Calculated properties

At the r2SCAN+rVV10 level, a-Ge₃₅Te₄₄Se₂₁ (remark: a learned potential made the glass; its conductivities tend to be high) shows a Cahill-Watson-Pohl minimum thermal conductivity at T = 300 K of 0.27 W/m·K, a high-T Cahill-Watson-Pohl minimum thermal conductivity of 0.27 W/m·K, a longitudinal wave velocity of 2.32 km/s and a vT of 1.29 km/s.

At the r2SCAN+rVV10 level, a-Zr₀.₈Mg₀.₁₂Sr₀.₀₈O₁.₃₇₇N₀.₂₈₂ (remark: a learned potential made the glass) shows a Cahill-Watson-Pohl minimum thermal conductivity at T = 300 K of 1.0 W/m·K, a high-T Cahill-Watson-Pohl minimum thermal conductivity of 1.2 W/m·K, a longitudinal wave velocity of 5.75 km/s and a vT of 3.04 km/s.

According to r2SCAN+rVV10, amorphous As30Ge24Te26S20 (remark: a learned potential made the glass; its conductivities tend to be high) has a Cahill-Watson-Pohl minimum thermal conductivity at T = 300 K of 0.31 W/m·K, a high-T Cahill-Watson-Pohl minimum thermal conductivity of 0.31 W/m·K, a longitudinal wave velocity of 2.53 km/s and a vT of 1.38 km/s.

At the r2SCAN+rVV10 level, a-Si₈As₄₈Te₁₈Se₂₆ (remark: a learned potential made the glass; its conductivities tend to be high) shows a Cahill-Watson-Pohl minimum thermal conductivity at T = 300 K of 0.28 W/m·K, a high-T Cahill-Watson-Pohl minimum thermal conductivity of 0.28 W/m·K, a longitudinal wave velocity of 2.35 km/s and a vT of 1.26 km/s.

At the r2SCAN+rVV10 level, amorphous Si65La35 oxide (remark: a learned potential made the glass) shows a Cahill-Watson-Pohl minimum thermal conductivity at T = 300 K of 0.88 W/m·K, a high-T Cahill-Watson-Pohl minimum thermal conductivity of 0.98 W/m·K, a longitudinal wave velocity of 4.95 km/s and a vT of 2.67 km/s.

According to r2SCAN+rVV10, a-Si₃₆C₄₀N₂₄ (density 2.122 g/cm³) (remark: a learned potential made the glass) has a Cahill-Watson-Pohl minimum thermal conductivity at T = 300 K of 1.3 W/m·K, a high-T Cahill-Watson-Pohl minimum thermal conductivity of 1.8 W/m·K, a longitudinal wave velocity of 8.71 km/s and a vT of 5.07 km/s.

At the r2SCAN+rVV10 level, amorphous 46Ga₂O₃·46.7ZnO·7.3MgO (remark: a learned potential made the glass) shows a Cahill-Watson-Pohl minimum thermal conductivity at T = 300 K of 0.99 W/m·K, a high-T Cahill-Watson-Pohl minimum thermal conductivity of 1.1 W/m·K, a longitudinal wave velocity of 5.17 km/s and a vT of 2.75 km/s.

At the r2SCAN+rVV10 level, amorphous Ta60Nb23La17 oxide (remark: a learned potential made the glass) shows a Cahill-Watson-Pohl minimum thermal conductivity at T = 300 K of 0.73 W/m·K, a high-T Cahill-Watson-Pohl minimum thermal conductivity of 0.79 W/m·K, a longitudinal wave velocity of 4.00 km/s and a vT of 2.18 km/s.

At the r2SCAN+rVV10 level, a-Si₀.₇₂Y₀.₂₈O₀.₅₇₂N₀.₈₅₈ (remark: a learned potential made the glass) shows a Cahill-Watson-Pohl minimum thermal conductivity at T = 300 K of 1.3 W/m·K, a high-T Cahill-Watson-Pohl minimum thermal conductivity of 1.6 W/m·K, a longitudinal wave velocity of 7.26 km/s and a vT of 4.02 km/s.

At the r2SCAN+rVV10 level, amorphous C65B26N9 at 2.812 g/cm³ (remark: a learned potential made the glass) shows a Cahill-Watson-Pohl minimum thermal conductivity at T = 300 K of 1.9 W/m·K, a high-T Cahill-Watson-Pohl minimum thermal conductivity of 4.6 W/m·K, a longitudinal wave velocity of 13.8 km/s and a vT of 8.16 km/s.

According to r2SCAN+rVV10, a-Ge₂₃Te₄₄Se₃₃ (remark: a learned potential made the glass; its conductivities tend to be high) has a Cahill-Watson-Pohl minimum thermal conductivity at T = 300 K of 0.24 W/m·K, a high-T Cahill-Watson-Pohl minimum thermal conductivity of 0.24 W/m·K, a longitudinal wave velocity of 2.16 km/s and a vT of 1.19 km/s.

At the r2SCAN+rVV10 level, amorphous 79.5SiO₂·20.5Al₂O₃ (remark: a learned potential made the glass) shows a Cahill-Watson-Pohl minimum thermal conductivity at T = 300 K of 1.1 W/m·K, a high-T Cahill-Watson-Pohl minimum thermal conductivity of 1.3 W/m·K, a longitudinal wave velocity of 6.36 km/s and a vT of 3.69 km/s.